Computed values

Formula & Symmetry & Functional & Mobility of electrons at 600 K by AMSET [cm²/(V s)] & Peak power factor with electrons at 600 K by AMSET [μW/(cm K²)] & Seebeck coefficient with 10¹⁹ electrons per cm³ at 600 K by AMSET [μV/K] & Peak figure of merit with electrons at 600 K for an assumed lattice & Mobility of electrons at 600 K by AMSET along the second-best axis [cm²/(V s)] & Rate at which polar phonons scatter electrons in the pure crystal at 600 K [per ps] \\
\hline
monoclinic InSe$_{2}$ & No. 14 & AMSET without the carriers' screening of phonons (r²SCAN's bands fitted to HSE06's, with spin-orbit coupling) & 82 & 8.5 & -227 & 0.30 & 92 & 81.1 \\